{"formula": "Zn₄AuRh₃", "sg": "Pmmm", "xc": "r2SCAN meta-GGA", "cell volume [Å³]": 110.2, "number of formula units Z": 1}
{"formula": "MoTa₄Hf", "sg": "Amm2", "xc": "GGA-PBEsol", "cell volume (Z = 2) [Å³]": 213.1}
{"formula": "HfY₂CaSe₆", "sg": "Fdd2", "xc": "r²SCAN+rVV10", "cell volume [Å³]": 2184, "number of formula units Z": 8, "volume per atom [Å³]": 27.30}
{"formula": "In3Sb2As", "sg": "P3m1", "xc": "r2SCAN meta-GGA", "cell volume (Z = 1) [Å³]": 197.8}
{"formula": "PtBaNa₂O₄", "sg": "I4̄m2", "xc": "HSE03", "cell volume (16 atoms) [Å³]": 245.4}
{"formula": "Y2InGaO6", "sg": "P-6m2", "xc": "GGA-PBEsol", "cell volume [Å³]": 131.4, "number of atoms in the cell": 10}
{"formula": "Fe₂ZnS₄", "sg": "Ama2", "xc": "r2SCAN meta-GGA", "cell volume [Å³]": 583.0, "number of formula units Z": 4}
{"formula": "Si₄GeSn₃", "sg": "P3m1", "xc": "r²SCAN+D3(BJ)", "cell volume [Å³]": 204.2, "number of atoms in the cell": 8}
{"formula": "Cr2AlBi", "sg": "P21", "xc": "DFT-LDA", "cell volume [Å³]": 123.1, "number of formula units Z": 2}
{"formula": "L12 Cu₃Pd", "xc": "GGA-PBEsol", "cell volume (Z = 1) [Å³]": 48.93}
{"formula": "dicalcium nitride hydride", "sg": "Fd3̄m", "xc": "r2SCAN meta-GGA", "cell volume (Z = 16) [Å³]": 1018, "volume per atom [Å³]": 15.91}
{"formula": "cubic zinc thioindate", "sg": "Fd3̄m", "xc": "revPBE", "cell volume (Z = 8) [Å³]": 1264}